Computed values

Sr3CuAg2As3 in R32, no. 155, under an applied pressure of 4 GPa
functional: DFT-HSE06
remark: without LO-TO splitting
ω_max(Γ): 237 1/cm

TaNb3CN3 in P4mm, no. 99
functional: DFT-PBEsol
remark: without LO-TO splitting
ω_max(Γ): 627 1/cm

Y2RuNiZn in Imm2, no. 44, (001) biaxial strain, ε = -2%
functional: MACE-MPA-0 (machine-learned potential)
remark: without LO-TO splitting
ω_max(Γ): 197 1/cm

Zr2VMo in Fm-3m
functional: DFT-PBEsol
remark: not the ground state; without LO-TO splitting
ω_max(Γ): 220 1/cm

double perovskite La2CoRuO6
functional: r²SCAN+U
remark: without LO-TO splitting
ω_max(Γ): 660 1/cm

VSbSe3 in Pnma, no. 62
functional: r²SCAN+rVV10
remark: without LO-TO splitting
ω_max(Γ): 317 1/cm

CoB in Pnma, no. 62, (010) biaxial strain, ε = -1.5%
functional: MACE-MPA-0 (machine-learned potential)
remark: without LO-TO splitting
ω_max(Γ): 657 1/cm

MgCd3Zn2Se6 in P3m1, no. 156, (11-20) biaxial strain, ε = +0.8%
functional: DFT-HSE06
remark: without LO-TO splitting
ω_max(Γ): 305 1/cm